Calculated properties

According to DFT (r2SCAN), tetragonal Ta$_{2}$NbPt (space group P4$_{2}$/mmc) has an elastic constant (C11) of 446 GPa, an elastic constant (C12) of 122 GPa, an elastic constant (C13) of 128 GPa, an elastic constant (C33) of 438 GPa, an elastic constant (C44) of 74.5 GPa and an elastic constant (C66) of 76.9 GPa. At the DFT (r2SCAN) level, orthorhombic MgHg$_{2}$S$_{3}$ (010) (space group Imm2) (12.3 Å thin film) shows a surface energy of 0.3 J/m². According to HSE06+BSE, AlPS3Se (space group P1) has a binding energy of the lowest direct exciton of 0.497 eV and a refractive index at 589 nm with excitons of 2.509. According to DFT (r2SCAN), monoclinic Y$_{2}$W$_{2}$Ge$_{2}$C (space group C2/m) has a band centre from the Fermi level (filled shells, Ge 4p) of -3.51 eV, an electrons per atom (filled shells, C 2p) of 3.3 and a band centre from the Fermi level (filled shells, C 2p) of -3.80 eV.